Crystal	Space group	Theory	Remark	Result	observed
SnGe3S4	Pm	r2SCAN and r2SCAN+rVV10	-	electronic permittivity 11.3; ionic permittivity 10.0; refractive index 3.36; birefringence 0.177; reflectance below the gap 0.293; electronic polarisability 32.4 Å³ per formula unit	-
La$_3$AlSe$_6$	Cmc2$_1$	DFT-HSE06	-	electronic permittivity 6.04; refractive index 2.46; birefringence 0.048; reflectance below the gap 0.178; electronic polarisability 43.7 Å³ per formula unit	-
SiTeS	P2$_1$/c	DFT-HSE06	-	electronic permittivity 5.47; refractive index 2.34; birefringence 0.377; reflectance below the gap 0.161; electronic polarisability 12.5 Å³ per formula unit	-
NaTaN$_2$	R-3m	DFT-r2SCAN	has imaginary modes	electronic permittivity 7.75; refractive index 2.78; birefringence 1.104; reflectance below the gap 0.222; electronic polarisability 7.86 Å³ per formula unit; highest polar longitudinal frequency 646 cm-1	-
Ba3P4	Fdd2	r2SCAN and r2SCAN+rVV10	-	electronic permittivity 8.53; ionic permittivity 7.73; refractive index 2.92; birefringence 0.370; reflectance below the gap 0.240; electronic polarisability 35.6 Å³ per formula unit	-
Na$_2$Mg(SO$_4$)$_2$·4H$_2$O	P2$_1$/c	DFT-HSE06	-	electronic permittivity 2.19; refractive index 1.48; birefringence 0.004; reflectance below the gap 0.037; electronic polarisability 16.6 Å³ per formula unit	refractive index 1.486 (bloedite, at 589 nm), size of the birefringence 0.004 (bloedite, single crystal, at 589 nm)
MnNbO$_3$F	P2$_1$/m	r2SCAN+U and HSE06	-	electronic permittivity 3.76; ionic permittivity 13.7; refractive index 1.94; birefringence 0.138; reflectance below the gap 0.102; electronic polarisability 8.85 Å³ per formula unit	-
PtP$_2$O$_6$F$_2$	P-3	r2SCAN and r2SCAN+rVV10	-	electronic permittivity 3.23; ionic permittivity 1.69; refractive index 1.80; birefringence 0.263; reflectance below the gap 0.081; electronic polarisability 13.8 Å³ per formula unit	-